{"formula": "Y2In/ZnO(0001) Schottky contact", "xc": "r²SCAN with HSE06 band edges", "remark": "this method failed its lab check", "Ec − EF at the interface [eV]": -0.11, "EF − Ev at the interface [eV]": 2.61}
{"formula": "thallium aluminum plutonium oxide (Tl2AlPu3O12)", "sg": "C2/m, no. 12", "xc": "r²SCAN+U", "Tl 6s PDOS per atom integrated over occupied states": 1.8, "thallium 6s band centre (filled states only, valence band top at zero) [eV]": -2.55, "Tl 6p PDOS per atom integrated over occupied states": 0.4, "thallium 6p band centre (filled states only, valence band top at zero) [eV]": -2.93, "Al 3p PDOS per atom integrated over occupied states": 0.6, "aluminum 3p band centre (filled states only, valence band top at zero) [eV]": -4.04}
{"formula": "amorphous Al53Si47 oxynitride with 15% N", "xc": "DFT (r2SCAN)", "remark": "a learned potential made the glass", "dielectric constant κ (static)": 7.010}
{"formula": "scandium zirconium manganese telluride (Sc3Zr3MnTe2)", "sg": "P-62m, no. 189", "xc": "DFT (r2SCAN)", "principal EFG component Vzz at the Te site [×10²¹ V/m²]": -6.28, "electric field gradient asymmetry η at the tellurium nucleus": 0.00}